Calculated properties

The (001) surface of Cu2O (copper(I) oxide) [I41/amd] (terminated by Cu over O) was studied in DFT-r2SCAN, where its tensile surface stress averaged over directions equals 1.3 N/m.

Sn (101) [I41/amd] deposited on Sc2C (0001) [P-3m1] was studied in r2SCAN+rVV10, where its work of separation equals 2.85 J/m², its shortest distance across equals 3.02 Å and its contact potential equals 0.13 eV.

Dy3NSe3 [Pnma] was studied in DFT-r2SCAN, where its nearest neighbours (Dy–N) equals 2.17 Å and its nearest neighbours (Dy–Se) equals 2.81 Å.

Within r2SCAN+rVV10, the (100) surface of Ba2BrP7 [P21/m] (terminated by Ba over Br, from the bulk band edges) is found to have a surface ionization energy of 3.96 eV.

Within DFT-PBEsol, β-barium hexafluorozirconate is found to have a theoretical widest gap near the Fermi level of 6.577 eV and a theoretical gap between filled and empty levels of 6.577 eV.

Within DFT-r2SCAN, ScBi (scandium bismuthide) [R-3m] (fixed AmBi cell) is found to have a density of states within about 0.4 eV of the Fermi level of 0.224 states/eV per atom.

crystalline Ti3Mg on amorphous HfO2 with 2 O/nm² between them was studied in DFT-r2SCAN (remark: a learned potential made the glass; this method failed its lab check), where its effective work function equals 3.545 eV.

Within DFT-r2SCAN, K2ZrO3 (potassium zirconate) [Pnma] is found to have an electron Frohlich coupling of 2.75, an electron polaron binding of 147 meV, an electron polaron mass of 0.95 m_e and a mean longitudinal polar phonon of 52 meV.